First-principles data

BEEF-vdW gives tetragonal NiIrSi (No. 129) a density of states within about 0.2 eV of the Fermi energy of 0.822 states/eV per atom.
HSE12s predicts that rhombohedral CuYO₃ (No. 167) ((0001)-plane biaxial strain: +1.6%, cell clamped out of plane) has a density of states within about 0.2 eV of the Fermi energy of 0.173 states/eV per atom, a strain energy of 7.962 meV atom⁻¹ and an average of the two in-plane principal stresses (tension taken as positive) of 7.303 GPa.
r²SCAN predicts that orthorhombic Ta₃TiSi₂ (No. 42) has a density of states within about 0.2 eV of the Fermi energy of 0.570 states/eV per atom.
LDA gives trigonal VW₂S₅Te (No. 156) (keeping the W₂ZrS₅Te lattice) a density of states within about 0.2 eV of the Fermi energy of 0.325 states/eV per atom, a spin polarization near the Fermi level of -35.23 % and a highest spin magnetic moment among all atomic sites of 0.436 μB.
rSCAN gives hexagonal Ni₃PtSiGe (No. 187) (keeping the CoNi₃SiGe lattice) a density of states within about 0.2 eV of the Fermi energy of 0.490 states/eV per atom.
HSE06 predicts that hexagonal Al₃AuAg₂Zr₃ (No. 189) (keeping the Zr₃Rh₂AuAl₃ lattice) has a density of states within about 0.2 eV of the Fermi energy of 0.382 states/eV per atom.
r²SCAN+rVV10 gives cubic Rh₇Au (No. 225) a density of states within about 0.2 eV of the Fermi energy of 1.566 states/eV per atom.
r²SCAN gives VNb2Cr2N5 (Imm2) a density of states within about 0.2 eV of the Fermi energy of 0.381 states/eV per atom, a spin polarization near the Fermi level of -8.34 % and a highest spin magnetic moment among all atomic sites of 2.669 μB.
PBEsol+D3 predicts that BaCuGa3 (I4mm) has a density of states within about 0.2 eV of the Fermi energy of 0.419 states/eV per atom.
rev-vdW-DF2 gives monoclinic TaBiTe₄ (No. 12) a density of states within about 0.2 eV of the Fermi energy of 0.408 states/eV per atom.
r²SCAN predicts that the (112̄0) surface plane of trigonal BiCdSb (No. 156) (film 12.8 angstroms in thickness) has a density of states within about 0.2 eV of the Fermi energy of 0.420 states/eV per atom.
BLYP predicts that Ag2CdGeSeSTe2 (Cm) has a density of states within about 0.2 eV of the Fermi energy of 0.076 states/eV per atom.
HSE06 gives hexagonal SnAlTi₄C₂ (No. 187) a density of states within about 0.2 eV of the Fermi energy of 0.269 states/eV per atom.
HSE06 predicts that cubic ZnCoRhTi (No. 216) has a density of states within about 0.2 eV of the Fermi energy of 0.078 states/eV per atom.
GGA-PBEsol gives tetragonal Zr₂CuSb₃ (No. 115) a density of states within about 0.2 eV of the Fermi energy of 0.586 states/eV per atom, a Hill shear modulus of 50.35 GPa, a polycrystalline Young's modulus (Hill) of 130.0 GPa, a stiffness matrix element C11 of 157.6 GPa, a stiffness matrix element C12 of 78.62 GPa and a stiffness matrix element C13 of 72.15 GPa.
LDA predicts that orthorhombic AgTi (No. 51) (-2.4% (010) biaxial strain) has a density of states within about 0.2 eV of the Fermi energy of 1.348 states/eV per atom, an average band velocity magnitude at EF of 2.314 10⁵ m/s, a spin polarization near the Fermi level of -4.08 % and a highest spin magnetic moment among all atomic sites of 0.551 μB.